When orthorhombic FrNa$_2$Bi [Pmmn] is calculated with PET-MAD-S 1.6 (machine-learned potential), the volume of the conventional unit cell (Z = 2) is 331.0 Å³.